DFT results

Crystal; Space group; Method; Remark; Bulk over shear modulus; Longitudinal sound speed [km/s]; Transverse sound speed [km/s]; Mean sound speed [km/s]; Debye temperature [K]; Minimum lattice thermal conductivity [W/(m K)]
In2TaTi5; I4/mmm; DFT-r2SCAN; metallic, and in good metals electrons carry most of the heat; 2.13; 4.98; 2.68; 2.99; 338; 0.83
NbTiF6; I4/mmm; r2SCAN+U; -; 2.87; 6.58; 3.21; 3.61; 421; 1.1
Pd2RhY3; P4/mmm; DFT-r2SCAN; metallic, and in good metals electrons carry most of the heat; 3.28; 4.32; 2.01; 2.27; 245; 0.61
Rh2Nb4Ta5; C2/m; DFT-r2SCAN; metallic, and in good metals electrons carry most of the heat; 3.01; 4.84; 2.32; 2.61; 301; 0.79
Al2Ti5N3; R-3m; DFT-r2SCAN; metallic, and in good metals electrons carry most of the heat; 1.38; 8.91; 5.41; 5.98; 770; 2.1
Ta5B2P; I4/mcm; DFT-r2SCAN; metallic, and in good metals electrons carry most of the heat; 1.45; 5.93; 3.56; 3.94; 490; 1.3
orthorhombic dicalcium silicide; -; DFT-r2SCAN; -; 1.62; 5.72; 3.33; 3.70; 364; 0.76
VFePt2; Pmmn; DFT-r2SCAN; metallic, and in good metals electrons carry most of the heat; 2.04; 4.84; 2.64; 2.94; 363; 0.97
CeRbTe2; R-3m; r2SCAN+rVV10; -; 1.74; 3.18; 1.81; 2.01; 176; 0.32
Ca5Te4S; Immm; r2SCAN+rVV10; -; 1.50; 4.53; 2.69; 2.98; 285; 0.57
Al12RuY4; Im-3m; DFT-r2SCAN; metallic, and in good metals electrons carry most of the heat; 1.52; 6.45; 3.82; 4.23; 474; 1.1
Ga3NiLa3Ge2; P-62m; DFT-r2SCAN; metallic, and in good metals electrons carry most of the heat; 2.33; 4.06; 2.12; 2.37; 252; 0.58
Ta2Rh3Pt3; Pmmm; DFT-r2SCAN; metallic, and in good metals electrons carry most of the heat; 2.05; 5.23; 2.84; 3.17; 383; 1.0
RhSr2F7; P21/c; DFT-r2SCAN; -; 2.79; 4.48; 2.20; 2.47; 307; 0.86
In4Rh5Mg; P4/mmm; DFT-r2SCAN; metallic, and in good metals electrons carry most of the heat; 2.16; 5.04; 2.70; 3.01; 355; 0.91
RuY3B7; Cmcm; DFT-r2SCAN; metallic, and in good metals electrons carry most of the heat; 1.17; 8.15; 5.15; 5.67; 742; 2.0
La4CuAg; P4/mmm; DFT-r2SCAN; metallic, and in good metals electrons carry most of the heat; 1.96; 3.14; 1.73; 1.93; 185; 0.38
SrMgNiP2O8; P-1; r2SCAN+U; -; 1.84; 6.00; 3.37; 3.75; 492; 1.4
Zr2CuGeSi3; Cmcm; DFT-r2SCAN; metallic, and in good metals electrons carry most of the heat; 1.39; 6.63; 4.02; 4.44; 521; 1.3
Rh4InAs3; Imm2; DFT-r2SCAN; metallic, and in good metals electrons carry most of the heat; 2.62; 5.21; 2.62; 2.94; 344; 0.90
Ni4YCaP4; P4/mmm; DFT-r2SCAN; metallic, and in good metals electrons carry most of the heat; 1.62; 6.64; 3.86; 4.29; 530; 1.4
C14H20CoN18S2; P-1; r2SCAN+rVV10; -; 2.14; 3.70; 1.99; 2.22; 304; 0.90
La4PSeS2; P2/m; r2SCAN+rVV10; metallic, and in good metals electrons carry most of the heat; 1.83; 4.97; 2.79; 3.11; 310; 0.66
Ru2Sr2BP2; C2/m; DFT-r2SCAN; metallic, and in good metals electrons carry most of the heat; 1.91; 5.16; 2.86; 3.19; 353; 0.83
K3DySi2O7; P63/mcm; DFT-r2SCAN; -; 1.90; 6.68; 3.71; 4.14; 494; 1.3
PdBiCa2O6; P21/c; DFT-r2SCAN; metallic, and in good metals electrons carry most of the heat; 2.41; 5.95; 3.07; 3.44; 438; 1.2
CuNiGaF6; P-31c; r2SCAN+U; -; 5.75; 4.28; 1.61; 1.82; 239; 0.80
Rh2FeCa2; Immm; DFT-r2SCAN; metallic, and in good metals electrons carry most of the heat; 2.58; 4.75; 2.40; 2.69; 296; 0.72
Ga4InPt3Ca2; P-4m2; DFT-r2SCAN; metallic, and in good metals electrons carry most of the heat; 3.79; 3.86; 1.71; 1.93; 213; 0.56
La4Pt3Cu; Pmm2; DFT-r2SCAN; metallic, and in good metals electrons carry most of the heat; 4.40; 3.19; 1.33; 1.51; 153; 0.38
AlGaCu6; Pmm2; DFT-r2SCAN; metallic, and in good metals electrons carry most of the heat; 3.00; 5.15; 2.48; 2.78; 361; 1.1
lithium triniobate; P21/c; DFT-r2SCAN; -; 1.74; 6.14; 3.51; 3.90; 514; 1.4